YGeTe3 (R-3) by r²SCAN+rVV10, harmonic => r2SCAN first phonon gap ω_top/ω_bottom (no gap = 1) 1.14, ZPVE (r²SCAN) 22.8 meV per atom, entropy of lattice vibrations at 298 K at the r2SCAN level 213.5 J/(mol K)
rocksalt ZrN by r²SCAN, harmonic => r2SCAN first phonon gap ω_top/ω_bottom (no gap = 1) 1.9, ZPVE (r²SCAN) 60.9 meV per atom, entropy of lattice vibrations at 298 K at the r2SCAN level 39.2 J/(mol K) [experimental value: standard entropy = 9.29 cal/(mol K) (298 K, S298 - S0, without zero-point entropy)]
MnNi3Ge2 (P63/mmc) by r²SCAN, harmonic => r2SCAN first phonon gap ω_top/ω_bottom (no gap = 1) 1, ZPVE (r²SCAN) 32.1 meV per atom, entropy of lattice vibrations at 298 K at the r2SCAN level 193.8 J/(mol K)
In2VTe4 (P-3m1) by r²SCAN+rVV10, harmonic => r2SCAN first phonon gap ω_top/ω_bottom (no gap = 1) 1.1, ZPVE (r²SCAN) 22.2 meV per atom, entropy of lattice vibrations at 298 K at the r2SCAN level 301.0 J/(mol K)
LaTmO2Te (I4mm) by r²SCAN, harmonic => r2SCAN first phonon gap ω_top/ω_bottom (no gap = 1) 1.5, ZPVE (r²SCAN) 43.0 meV per atom, entropy of lattice vibrations at 298 K at the r2SCAN level 154.0 J/(mol K)
pyrite-type PtSb2 (Pa-3), element: Sb by r²SCAN+rVV10, harmonic => r2SCAN first phonon gap ω_top/ω_bottom (no gap = 1) 1, ZPVE (r²SCAN) 26.7 meV per atom, entropy of lattice vibrations at 298 K at the r2SCAN level 108.6 J/(mol K), Sb phonon band center from r2SCAN 152 cm⁻¹, average force constant of the Sb atoms from the r2SCAN meta-GGA 180 N/m, 1D u_rms(Sb) at 0 K (r2SCAN) 0.0325 angstrom
Y4Al2O (I4/mmm), element: O by r²SCAN, harmonic => r2SCAN first phonon gap ω_top/ω_bottom (no gap = 1) 1.54, ZPVE (r²SCAN) 34.0 meV per atom, entropy of lattice vibrations at 298 K at the r2SCAN level 231.0 J/(mol K), O phonon band center from r2SCAN 342 cm⁻¹, average force constant of the O atoms from the r2SCAN meta-GGA 132 N/m, 1D u_rms(O) at 0 K (r2SCAN) 0.0684 angstrom
MgS (I4/mcm) by r²SCAN, harmonic => r2SCAN first phonon gap ω_top/ω_bottom (no gap = 1) 1, ZPVE (r²SCAN) 43.1 meV per atom, entropy of lattice vibrations at 298 K at the r2SCAN level 51.8 J/(mol K) [experimental value: MgS (cubic, Fm-3m): standard entropy = 50.3 J/(mol K) (298 K)]